Ag3SeBr (space group P21/m) by r2SCAN+rVV10 => volume of the unit cell 216.4 Å³, number of atoms in the cell 10
BaMg2Pb2 (space group P4/nmm) by DFT-PBE => volume of the unit cell 313.2 Å³, number of formula units Z 2
CsI2F (space group P4/mmm) by r2SCAN+rVV10 => unit-cell volume 148.4 Å³, number of atoms in the cell 4
Zr4Nb2In3C3 (space group C2/c) by DFT-r2SCAN => unit cell volume (48 atoms) 835.7 Å³